First-principles data

triclinic SiCP2 (space group #1) by DFT-r2SCAN -> ΔE relative to the Pmn21 configuration -140.3 meV per atom